First-principles data

Crystal	Symmetry	System	Theory	Result
TeO3	P6_322	at 600 K	r2SCAN	lattice thermal conductivity (κ_l) along [100] 14 W m⁻¹ K⁻¹; lattice thermal conductivity κ_l in the b direction 14 W m⁻¹ K⁻¹; lattice thermal conductivity along the c axis 30 W m⁻¹ K⁻¹
SmPS	Pnma	at 600 K	r2SCAN	lattice thermal conductivity 3.0 W m⁻¹ K⁻¹; isotopically pure κ_ph 3.0 W m⁻¹ K⁻¹; polycrystalline lattice thermal conductivity (100 nm grain size) 2.4 W m⁻¹ K⁻¹; thermal diffusivity α (lattice only) 1.6 mm²/s; ρc_v 1.91 MJ/(m³ K); heat-capacity-weighted anharmonic phonon linewidth as a percentage of frequency 2.1
MgB12C2	C2/c	at 300 K	r2SCAN	lattice thermal conductivity (κ_l) along [100] 45 W m⁻¹ K⁻¹; lattice thermal conductivity κ_l in the b direction 35 W m⁻¹ K⁻¹; lattice thermal conductivity along the c axis 44 W m⁻¹ K⁻¹
BaGd2PtO5	P4/mbm	at 600 K	r2SCAN	lattice thermal conductivity 1.8 W m⁻¹ K⁻¹; isotopically pure κ_ph 1.8 W m⁻¹ K⁻¹; polycrystalline lattice thermal conductivity (100 nm grain size) 1.7 W m⁻¹ K⁻¹; thermal diffusivity α (lattice only) 0.66 mm²/s; ρc_v 2.74 MJ/(m³ K); heat-capacity-weighted anharmonic phonon linewidth as a percentage of frequency 7.1
LaCrTeO6	P-31c	at 600 K	r2SCAN+U	lattice thermal conductivity 4.0 W m⁻¹ K⁻¹; isotopically pure κ_ph 4.0 W m⁻¹ K⁻¹; polycrystalline lattice thermal conductivity (100 nm grain size) 3.3 W m⁻¹ K⁻¹; thermal diffusivity α (lattice only) 1.4 mm²/s; ρc_v 2.84 MJ/(m³ K); heat-capacity-weighted anharmonic phonon linewidth as a percentage of frequency 2.1
BaSr4Au2O8	I4/mmm	at 600 K	r2SCAN	lattice thermal conductivity (κ_l) along [100] 2.0 W m⁻¹ K⁻¹; lattice thermal conductivity κ_l in the b direction 2.0 W m⁻¹ K⁻¹; lattice thermal conductivity along the c axis 2.4 W m⁻¹ K⁻¹
BeZnGe2As4	I-4	at 600 K	r2SCAN	lattice thermal conductivity 13 W m⁻¹ K⁻¹; isotopically pure κ_ph 13 W m⁻¹ K⁻¹; polycrystalline lattice thermal conductivity (100 nm grain size) 5.9 W m⁻¹ K⁻¹; thermal diffusivity α (lattice only) 6.7 mm²/s; ρc_v 1.90 MJ/(m³ K); heat-capacity-weighted anharmonic phonon linewidth as a percentage of frequency 1.3
Ag6CrSiO8	I4_1/amd	at 300 K	r2SCAN	lattice thermal conductivity (κ_l) along [100] 1.0 W m⁻¹ K⁻¹; lattice thermal conductivity κ_l in the b direction 1.0 W m⁻¹ K⁻¹; lattice thermal conductivity along the c axis 1.2 W m⁻¹ K⁻¹
NiMnP2O7	C2	at 300 K	r2SCAN+U	lattice thermal conductivity 1.8 W m⁻¹ K⁻¹; isotopically pure κ_ph 1.8 W m⁻¹ K⁻¹; polycrystalline lattice thermal conductivity (100 nm grain size) 1.6 W m⁻¹ K⁻¹; thermal diffusivity α (lattice only) 0.71 mm²/s; ρc_v 2.51 MJ/(m³ K)
Cs3W2Cl9	P6_3/mmc	at 300 K	r2SCAN+U+rVV10	lattice thermal conductivity (κ_l) along [100] 0.60 W m⁻¹ K⁻¹; lattice thermal conductivity κ_l in the b direction 0.60 W m⁻¹ K⁻¹; lattice thermal conductivity along the c axis 0.55 W m⁻¹ K⁻¹
stannite-type Cu2ZnSiTe4	-	at 600 K	r2SCAN+rVV10	lattice thermal conductivity (κ_l) along [100] 4.3 W m⁻¹ K⁻¹; lattice thermal conductivity κ_l in the b direction 4.3 W m⁻¹ K⁻¹; lattice thermal conductivity along the c axis 3.5 W m⁻¹ K⁻¹
IrSe2F	R3m	at 300 K	r2SCAN+rVV10	lattice thermal conductivity (κ_l) along [100] 14 W m⁻¹ K⁻¹; lattice thermal conductivity κ_l in the b direction 14 W m⁻¹ K⁻¹; lattice thermal conductivity along the c axis 0.89 W m⁻¹ K⁻¹
Na2ZnGe2Se6	I4/mcm	at 300 K	r2SCAN+rVV10	lattice thermal conductivity (κ_l) along [100] 0.73 W m⁻¹ K⁻¹; lattice thermal conductivity κ_l in the b direction 0.73 W m⁻¹ K⁻¹; lattice thermal conductivity along the c axis 1.6 W m⁻¹ K⁻¹
LaCo3O6	C2/m	at 300 K	r2SCAN+U	lattice thermal conductivity 30 W m⁻¹ K⁻¹; isotopically pure κ_ph 30 W m⁻¹ K⁻¹; polycrystalline lattice thermal conductivity (100 nm grain size) 20 W m⁻¹ K⁻¹; thermal diffusivity α (lattice only) 12 mm²/s; ρc_v 2.52 MJ/(m³ K); heat-capacity-weighted anharmonic phonon linewidth as a percentage of frequency 0.55
CaTi2SnO6	Amm2	at 600 K	r2SCAN	lattice thermal conductivity (κ_l) along [100] 3.8 W m⁻¹ K⁻¹; lattice thermal conductivity κ_l in the b direction 3.2 W m⁻¹ K⁻¹; lattice thermal conductivity along the c axis 2.1 W m⁻¹ K⁻¹
ZnGeF6	R-3	at 300 K	r2SCAN	lattice thermal conductivity 5.7 W m⁻¹ K⁻¹; isotopically pure κ_ph 5.7 W m⁻¹ K⁻¹; polycrystalline lattice thermal conductivity (100 nm grain size) 4.3 W m⁻¹ K⁻¹; thermal diffusivity α (lattice only) 2.0 mm²/s; ρc_v 2.84 MJ/(m³ K); heat-capacity-weighted anharmonic phonon linewidth as a percentage of frequency 2.9